Calculated properties

With PBEsol+DMFT, we obtain for MnFeAl in P4/nmm an electronic heat capacity coefficient γ of 26.715 mJ/(mol K²). With PBEsol+DMFT, we obtain for MgRuGa in Cmcm an electronic heat capacity coefficient γ of 2.859 mJ/(mol K²).